Calculated properties

Compound, Space group, System, Theory, Median mean free path Λ of thermal energy carriers [nm], κ-weighted median phonon speed [km s⁻¹], κ-weighted median phonon relaxation time [ps]
SrZnB2O5, C2, at 600 K, r2SCAN meta-GGA, 8.3, 3.0, 2.5
AlInN2, "Pmc21, no. 26", temperature: 600 K, r2SCAN meta-GGA, 150, 3.5, 42
CoV3O8, P1, at 300 K, r2SCAN+U, 26, 3.5, 6.0
BaSb2F12, P-1, at 300 K, r2SCAN+rVV10, 5.7, 1.6, 3.4
B8La2O15, "P2/c, no. 13", temperature: 600 K, r2SCAN meta-GGA, 3.6, 2.6, 1.8
TlGaTe2, I4/mcm, at 300 K, r2SCAN+rVV10, 4.2, 1.3, 3.5
AsCdPSn, "I212121, no. 24", temperature: 600 K, r2SCAN+rVV10, 130, 2.2, 56
Ba2ZnBiAs, P21/m, at 300 K, r2SCAN+rVV10, 19, 1.4, 13
CaGa4O8Sr, "Imm2, no. 44", temperature: 300 K, r2SCAN meta-GGA, 5.6, 2.4, 2.3
Ni, Fm-3m, at 300 K, r2SCAN meta-GGA, 21, 2.6, 6.2
Al3Ni5, "Cmmm, no. 65", temperature: 300 K, r2SCAN meta-GGA, 29, 3.6, 7.4
MnO4Pd, "C2/m, no. 12", temperature: 300 K, r2SCAN+U+rVV10, 120, 4.4, 23
BaS4Tm2, "Pnma, no. 62", temperature: 300 K, r2SCAN+rVV10, 47, 2.2, 20
CaO6PdSe, "P312, no. 149", temperature: 600 K, r2SCAN meta-GGA, 17, 3.4, 5.3
MgMnO4Sn, "Imma, no. 74", temperature: 600 K, r2SCAN+U, 56, 3.6, 15
AlCa2NbO6, "P21/c, no. 14", temperature: 300 K, r2SCAN meta-GGA, 33, 4.1, 6.9
B2Li3O6Sc, "P21/c, no. 14", temperature: 300 K, r2SCAN meta-GGA, 30, 4.0, 6.4
iodine pentoxide, "P21/c, no. 14", temperature: 300 K, r2SCAN+rVV10, 6.0, 1.7, 3.9
MgO12Ru2Sr6, "C2/m, no. 12", temperature: 600 K, r2SCAN meta-GGA, 13, 3.3, 4.0
O4PdScZn, "C2/c, no. 15", temperature: 600 K, r2SCAN meta-GGA, 58, 3.1, 16
magnesium selenate, "Cmcm, no. 63", temperature: 600 K, r2SCAN meta-GGA, 9.6, 3.1, 3.2
AuBiO2, "P21/m, no. 11", temperature: 600 K, r2SCAN+rVV10, 19, 1.8, 10
BaO6Ru2, "P-31m, no. 162", temperature: 300 K, r2SCAN meta-GGA, 16, 2.5, 8.0
FePdSb2Zr2, "I-42d, no. 122", temperature: 600 K, r2SCAN meta-GGA, 24, 2.7, 7.9
HfO8Sr6, "Fm-3m, no. 225", temperature: 300 K, r2SCAN meta-GGA, 44, 3.1, 11
CaGeIrO6, P-31c, at 300 K, r2SCAN meta-GGA, 38, 2.8, 14
KO8PrSe2, "P21/c, no. 14", temperature: 300 K, r2SCAN meta-GGA, 13, 2.1, 5.1
CaSr2Te3, "P-3m1, no. 164", temperature: 300 K, r2SCAN+rVV10, 28, 1.8, 15
calcium oxide, -, temperature: 300 K, r2SCAN meta-GGA, 34, 4.7, 6.8
Cl5Dy3S2, "Pnma, no. 62", temperature: 300 K, r2SCAN meta-GGA, 10, 2.0, 5.1
Ba3MoO9Rh2, "P63/mmc, no. 194", temperature: 600 K, r2SCAN meta-GGA, 12, 2.6, 4.5
σ-AlTa2, -, temperature: 300 K, r2SCAN meta-GGA, 120, 2.4, 53